compound; space group; functional; remark; result
CuGaSnSiO6; R3; DFT (r2SCAN); -; unit-cell volume (hexagonal axes, 30 atoms) 304.8 Å³
Al5As2Sb3; Cm; DFT (r2SCAN); -; "unit-cell volume 534.0 Å³; number of formula units Z 2; volume per atom 26.70 Å³"
Al3GaSnSb2Te; Cm; DFT (r2SCAN); -; "unit-cell volume (16 atoms) 476.9 Å³; volume per atom 29.81 Å³"
HfAuGa; P-6m2; DFT (r2SCAN); -; "unit-cell volume (Z = 2) 108.7 Å³; volume per atom 18.12 Å³"
ScTaFeCo; P4mm; PET-OMat-S (machine-learned potential); -; unit-cell volume (Z = 1) 59.55 Å³
V4As2CN; P-3m1; N12; -; unit-cell volume (Z = 1) 89.33 Å³
Fe2PtAlC; P4/mmm; DFT (r2SCAN); doubtful; "unit-cell volume 60.68 Å³; number of atoms in the cell 5"
Ag2NiSn; P4/nmm; DFT (r2SCAN); -; unit-cell volume (Z = 2) 132.9 Å³
Ta2Cu3; P4/nmm; DFT-PBEsol; -; "unit-cell volume (Z = 2) 139.7 Å³; volume per atom 13.97 Å³"
MgTe2I6; Fddd; r²SCAN+rVV10; -; "unit-cell volume 3122 Å³; number of atoms in the cell 72"
dhcp Pd; P63/mmc; MACE-MPA-0 (machine-learned potential); -; unit-cell volume (4 atoms) 62.27 Å³
HfTiWN3; P3m1; DFT-PBE; -; "unit-cell volume 62.59 Å³; number of atoms in the cell 6"
MgIrGa; I4mm; DFT (r2SCAN); -; "unit-cell volume 90.52 Å³; number of atoms in the cell 6"
TiNi2Cu; Pmmn; EAM (force field); -; unit-cell volume (8 atoms) 100.8 Å³
AgCd2InSe4; I-42m; PET-MAD-S 1.6 (machine-learned potential); -; "unit-cell volume 454.4 Å³; number of atoms in the cell 16"
scheelite ZrGeO4; -; DFT-PBE; -; unit-cell volume (24 atoms) 258.0 Å³
YMo16O44; R-3; DFT (r2SCAN); -; unit-cell volume (hexagonal axes, Z = 3) 2800 Å³
Cd2HgZnS4; Amm2; DFT-PBEsol; -; unit-cell volume (16 atoms) 375.8 Å³
AsInO3; Pnma; DFT-PBEsol; -; "unit-cell volume 249.3 Å³; number of formula units Z 4"
PbNb2O6; P21/c; DFT (r2SCAN); -; "unit-cell volume 240.3 Å³; number of formula units Z 2; volume per atom 13.35 Å³"
TaHfC2; P-6m2; DFT-PBE; -; "unit-cell volume 55.72 Å³; number of formula units Z 1"
Cs2PdF4; P42/mnm; r²SCAN+rVV10; -; "unit-cell volume 324.8 Å³; number of atoms in the cell 14"
NaZnSb; P4/nmm; MACE-MPA-0 (machine-learned potential); -; "unit-cell volume 152.0 Å³; number of atoms in the cell 6; volume per atom 25.33 Å³"
Pd7Al; Fm-3m; PET-MAD-S 1.6 (machine-learned potential); -; "unit-cell volume 469.8 Å³; number of formula units Z 4"
CSi3; Cm; DFT-PBEsol; -; unit-cell volume (Z = 4) 229.9 Å³
BeZnPb2As4; P1; DFT-PBEsol; -; "unit-cell volume 394.4 Å³; number of atoms in the cell 16"
Ta3NbW2Pt2; Pmm2; HSE12s; -; unit-cell volume (8 atoms) 133.4 Å³
La6RuZn5; Immm; DFT (r2SCAN); -; unit-cell volume (Z = 2) 616.6 Å³
delafossite ScCuO2; R-3m; DFT-PBEsol; -; "unit-cell volume (hexagonal axes) 150.4 Å³; number of formula units Z 3"
NbO2; C2/m; DFT-PBEsol; -; "unit-cell volume 319.9 Å³; number of atoms in the cell 24; volume per atom 13.33 Å³"
YAl2Ga2; I4/mmm; WC; -; "unit-cell volume 196.1 Å³; number of atoms in the cell 10"
K2BaTl6; P63/m; DFT (r2SCAN); -; "unit-cell volume 608.2 Å³; number of formula units Z 2; volume per atom 33.79 Å³"